DFT-LDA run on GeSi7 (P-43m, No. 215) finished: volume of the conventional unit cell (8 atoms) = 160.3 Å³
DFT (PBE) run on epsilon-titanium dihydride (I4/mmm, No. 139) finished: volume of the conventional unit cell = 42.97 Å³, number of formula units Z = 2
MACE-MPA-0 (machine-learned potential) run on ThCl4 (I41/amd) finished: volume of the conventional unit cell (Z = 4) = 564.5 Å³
r2SCAN meta-GGA run on W2Pd3Pt (Pmm2) finished: volume of the conventional unit cell (Z = 1) = 89.46 Å³
r2SCAN+rVV10 run on BaAs (Fm-3m, No. 225) finished: volume of the conventional unit cell (Z = 4) = 299.7 Å³, volume per atom = 37.46 Å³
DFT (PBEsol) run on MoW2 (I4/mmm, No. 139) finished: volume of the conventional unit cell = 93.33 Å³, number of atoms in the cell = 6
Stillinger-Weber (force field) run on Zn3Se2Te (Imm2, No. 44) finished: volume of the conventional unit cell = 296.9 Å³, number of formula units Z = 2
PET-OMat-S (machine-learned potential) run on Co4WMoAl6 (I4/mmm, No. 139) finished: volume of the conventional unit cell = 308.3 Å³, number of atoms in the cell = 24
DFT (PBE) run on Lu6O7S2 (Pm, No. 6) finished: volume of the conventional unit cell (15 atoms) = 231.4 Å³, volume per atom = 15.43 Å³
DFT (PBE) run on Ag6CSe (P-6m2, No. 187) finished: volume of the conventional unit cell = 146.6 Å³, number of atoms in the cell = 8, volume per atom = 18.32 Å³
PET-OMat-S (machine-learned potential) run on sodium nickelate (P-1, No. 2) finished: volume of the conventional unit cell = 40.91 Å³, number of formula units Z = 1
PET-OMat-S (machine-learned potential) run on Ni4GeSi3 (Pm, No. 6) finished: volume of the conventional unit cell = 99.96 Å³, number of atoms in the cell = 8
r2SCAN+rVV10 run on HfSn2O6 (Pbcn) finished: volume of the conventional unit cell (Z = 4) = 434.2 Å³
PET-MAD-S 1.6 (machine-learned potential) run on β-SnF2 (P212121) finished: volume of the conventional unit cell = 216.2 Å³, number of atoms in the cell = 12
GAM run on CoRhMoTa (Fmmm, No. 69) finished: volume of the conventional unit cell = 463.2 Å³, number of formula units Z = 8, volume per atom = 14.48 Å³
PBE+U run on Fe3MgSi2O8 (C2/m, No. 12) finished: volume of the conventional unit cell = 315.0 Å³, number of formula units Z = 2
DFT (PBE) run on HfTaN (P4/nmm, No. 129) finished: volume of the conventional unit cell (Z = 2) = 87.76 Å³
revPBE run on NiYSi3 (Cmmm, No. 65) finished: volume of the conventional unit cell = 333.4 Å³, number of formula units Z = 4, volume per atom = 16.67 Å³
r2SCAN meta-GGA run on Mn3CoPd12 (P4/mmm) finished: volume of the conventional unit cell (Z = 1) = 235.2 Å³
r2SCAN meta-GGA run on magnesium orthogermanate (Imma, No. 74) finished: volume of the conventional unit cell (Z = 4) = 289.0 Å³
r2SCAN meta-GGA run on Zn6Fe (C2/m, No. 12) finished: volume of the conventional unit cell (Z = 4) = 393.1 Å³
r2SCAN meta-GGA run on SrMg2Sb2O8 (R-3) finished: volume of the conventional unit cell (hexagonal axes, 39 atoms) = 518.7 Å³, volume per atom = 13.30 Å³
r2SCAN meta-GGA run on Co2SrGe2 (I4/mmm, No. 139) finished: volume of the conventional unit cell (10 atoms) = 179.2 Å³
r2SCAN+U run on AmFeO3 (Pnma, No. 62) finished: volume of the conventional unit cell (Z = 4) = 236.4 Å³
r2SCAN meta-GGA run on CsCl-type BePd finished: volume of the conventional unit cell (Z = 1) = 22.24 Å³
DFT-LDA run on cassiterite (stannic oxide) finished: volume of the conventional unit cell (Z = 2) = 70.49 Å³
r2SCAN meta-GGA run on RbAsH2 (Amm2, No. 38) finished: volume of the conventional unit cell = 174.2 Å³, number of formula units Z = 2, volume per atom = 21.78 Å³
DFT (PBEsol) run on CdBeSe2 (P-4m2, No. 115) finished: volume of the conventional unit cell (4 atoms) = 88.15 Å³
DFT (PBEsol) run on Pb2CuZr (P4/nmm, No. 129) finished: volume of the conventional unit cell = 169.2 Å³, number of atoms in the cell = 8
r2SCAN meta-GGA run on Al2NiCo2 (R3m, No. 160) finished: volume of the conventional unit cell (hexagonal axes) = 174.6 Å³, number of atoms in the cell = 15, volume per atom = 11.64 Å³
r2SCAN meta-GGA run on Ti3Cu2Ga (P4/mmm) finished: volume of the conventional unit cell (6 atoms) = 87.19 Å³, volume per atom = 14.53 Å³
DFT-LDA run on NbTaSc2O8 (Immm, No. 71) finished: volume of the conventional unit cell (24 atoms) = 275.9 Å³, volume per atom = 11.50 Å³